Calculations on antiperovskite PdFe3N (transition: Curie) with PBE force theorem yield a Curie-Weiss temperature by the force theorem of 1308 K, a magnon bandwidth by the force theorem of 351 meV and a spin-wave stiffness by the force theorem of 175 meV Å².
Calculations on CsCoO2 (Cmce) (transition: Néel) with PBE force theorem yield a Curie-Weiss temperature by the force theorem of -746 K, a magnon bandwidth by the force theorem of 181 meV and a magnon speed by the force theorem of 78.5 km/s.